NaPd3H2 (P-3m1), (11-20) surface; r2SCAN+rVV10; E_surf 0.6 J m⁻²
w-AlN, on the lattice of GaN; PBEsol; total (electronic + ionic) dielectric constant 10; vs experiment: unstrained AlN (P63mc): static permittivity = 8.8 (at 10 GHz)